First-principles data

- C₉H₁₆B₁₀O (space group P1̄): r2SCAN+rVV10 a-axis hole mass mh,a 2.3 mₑ
- La3Fe4Ga4 (space group I-43m): r²SCAN Ga-site Vzz -7.86 ×10²¹ V/m², quadrupole asymmetry parameter for gallium 0.17, magnitude of the Ga quadrupole coupling constant 32.5 MHz, highest ν_NQR(Ga) 16.3 MHz
- Rh(001) on TaN(10−10) (tungsten carbide structure): r2SCAN+rVV10 interlayer distance at the interface 1.91 Å
- Li2HgS2 (space group I4/mmm): BEEF-vdW volume per atom 21 Å³ per atom
- Hf₄Ru₃Zn (space group P4/mmm): r2SCAN+SOC mean density of states in a window of roughly ±0.2 eV centred on EF 0.206 states/eV per atom
- PdRhTe (space group P2₁/m): r²SCAN electronic DOS at the Fermi energy 0.61 per eV per atom
- AgAs2 (space group P21/c): r²SCAN calculated density 6.24 g cm⁻³, cohesive energy Ec 2.83 eV per atom
- YFe₂SiC (space group Cmcm): GGA-PBEsol E_form -0.6 eV per atom
- C₈H₂₃Cl₂N₃V (space group Cc): r2SCAN+rVV10 spacing between the uppermost valence band and the next one of like spin 0.00 eV, depth of the opposite-spin valence-band top below the VBM 1.73 eV
- Sc2CoCu2 (space group I4/mmm): r²SCAN intraband plasma frequency 3.91 eV, RMS Fermi velocity 4.87 ×10⁵ m/s, ρλ 16.4 ×10⁻¹⁶ Ω m², smallest intraband plasma frequency 3.01 eV, maximum Drude plasma frequency 4.29 eV, ρλ along the most favorable axis 14.0 ×10⁻¹⁶ Ω m²
- C6H2PO2F5 (space group P21), O vacancy, site 2a at 0.26 0.17 0.03: r2SCAN+rVV10 with HSE06 band edges unpaired-electron count n_unp at a net charge of +1 1, unpaired-electron count n_unp at a net charge of 0 0.00
- RbClO₂ (space group Cmcm): r²SCAN mean Bader charge on rubidium atoms 0.89 e, mean Bader charge on chlorine atoms 0.93 e, mean Bader charge on oxygen atoms -0.91 e
- zinc-blende CdTe, In_Cd-V_Cd: HSE (remark: shallow levels aren't counted) most positive stable charge state 1 e, lowest stable charge state q_min -1 e
- PdH(110) surface (space group Fm3̄m), top layer PdH, then PdH: r²SCAN E_surf 1.1 J m⁻²
- C₂₀H₁₂FeN₈Pd (space group P1̄): r2SCAN+rVV10 B/G 1.97, longitudinal sound velocity vL 4.66 km s⁻¹, shear sound velocity 2.56 km s⁻¹, average sound velocity 2.86 km s⁻¹, Debye temperature (ΘD) 385 K, amorphous limit of the lattice thermal conductivity 1.1 W/mK
- C₁₃H₁₄BrNO₃ (space group C2): r2SCAN+rVV10 shortest C–H distance 1.08 Å, shortest C–O distance 1.22 Å, shortest C–N distance 1.36 Å, shortest C–C bond length 1.39 Å, shortest C–Br distance 1.98 Å